According to r²SCAN, HfTa3PbB4 (Imm2) has a volume of the conventional unit cell of 243.9 Å³ and a number of formula units Z of 2.
At the r²SCAN level, MgAu₈Ge₂ (magnesium gold germanide) (C2/m, #12) shows a unit cell volume of 403.7 Å³ and a number of atoms in the cell of 22.
At the DFT-LDA level, face-centered cubic tantalum shows a unit cell volume (4 atoms) of 70.95 Å³.
According to GGA-PBEsol, intermetallic CoPt₂Ni (Pmmm, #47) has a unit cell volume of 51.49 Å³ and a number of formula units Z of 1.
According to MACE-MPA-0 (machine-learned potential), CdCrTe₂ (cadmium chromium telluride) (R3m, #160) has a cell volume (hexagonal axes) of 413.6 Å³ and a number of atoms in the cell of 12.
According to GGA-PBE, Sn4CSi3 (Pmm2) has a unit-cell volume (Z = 1) of 197.0 Å³.
At the r²SCAN level, intermetallic VRh₈ (I4/mmm, #139) shows a unit cell volume of 245.0 Å³ and a number of formula units Z of 2.
At the r²SCAN level, cadmium cyanamide (CdCN₂) (R-3m, #166) shows a unit-cell volume (hexagonal axes, Z = 3) of 159.7 Å³.
According to GGA-PBEsol, MgZn₃S₃Se (P3m1, #156) has a cell volume of 166.4 Å³ and a number of formula units Z of 1.
At the r²SCAN level, intermetallic Ti₅V (Amm2, #38) shows a cell volume (Z = 2) of 199.2 Å³.
At the r2SCAN+U level, MgInVO₄ (magnesium indium vanadium oxide) (C2/m, #12) shows a conventional cell volume of 329.8 Å³ and a number of atoms in the cell of 28.
At the HSE level, HgZnTe₂ (mercury zinc telluride) (I-42d, #122) shows a unit cell volume of 511.3 Å³ and a number of formula units Z of 4.